At the r²SCAN level, B2Pt3S6 (space group P6/m) shows a unit cell volume of 258.5 Å³ and a number of atoms in the cell of 11.
At the PET-OMat-S (machine-learned potential) level, ordered Zr0.25Ti0.75O2 (space group Cmmm) shows a unit cell volume (24 atoms) of 270.7 Å³.
According to r²SCAN+D4, GaN (space group P-6m2) has a unit cell volume (Z = 1) of 19.56 Å³.
According to r²SCAN+rVV10, BaBr6K2Sr (space group P21/c) has a unit cell volume of 746.6 Å³ and a number of formula units Z of 2.
At the LDA level, CdSe3TeZn3 (space group R3m) shows a unit cell volume (hexagonal axes) of 588.8 Å³, a number of formula units Z of 3 and a volume per atom of 24.53 Å³.
According to SG4, Be2Hg4Se5Te (space group P3m1) has a unit cell volume of 305.6 Å³ and a number of formula units Z of 1.
At the GFN1-xTB (tight binding) level, MoNbSe8W2 (space group Pmm2) shows a unit cell volume of 224.1 Å³ and a number of formula units Z of 1.
At the r²SCAN+rVV10 level, Br8H2KSb (space group P-1) shows a unit cell volume (12 atoms) of 359.5 Å³.
According to r²SCAN, CCa2 (space group P42/mnm) has a unit cell volume (Z = 2) of 143.3 Å³.
According to r²SCAN, CuLi2 (space group P6/mmm) has a unit cell volume of 40.89 Å³ and a number of atoms in the cell of 3.
According to MACE-MPA-0 (machine-learned potential), SrPd2Si2 (space group P4/nmm) has a unit cell volume of 188.5 Å³, a number of formula units Z of 2 and a volume per atom of 18.85 Å³.
At the PBEsol level, GeNi3Sc2 (space group P63/mmc) shows a unit cell volume of 165.9 Å³ and a number of atoms in the cell of 12.
At the r²SCAN+U level, CaO20P4V4 (space group P-1) shows a unit cell volume of 337.6 Å³, a number of formula units Z of 1 and a volume per atom of 11.64 Å³.
According to PBEsol, Nb2O5 (space group I4/mmm) has a unit cell volume (14 atoms) of 266.6 Å³.
According to PET-OMat-S (machine-learned potential), InSe2Sm (space group R-3m) has a unit cell volume (hexagonal axes) of 361.1 Å³ and a number of formula units Z of 3.
According to LDA, F4HgPb (space group P21/m) has a unit cell volume (Z = 2) of 164.9 Å³ and a volume per atom of 13.74 Å³.